Calculated properties

La2VReSb2O12 (P2_1/m, No. 11) was studied in r2SCAN meta-GGA, where its unit-cell volume (Z = 2) equals 623.5 Å³.
Within GGA-PBEsol, Zn3Pb5Se4Te4 (Cm, No. 8) is found to have a unit-cell volume (32 atoms) of 1060 Å³.